At the r2SCAN+rVV10 level, rhombohedral LaYSe$_2$F$_2$ (space group R$\bar{3}$m) shows a unit cell volume (hexagonal axes) of 416.0 Å³ and a number of formula units Z of 3. At the r2SCAN+rVV10 level, CsLi2LaI6 (space group R-3) shows a unit cell volume (hexagonal axes) of 1384 Å³ and a number of formula units Z of 3.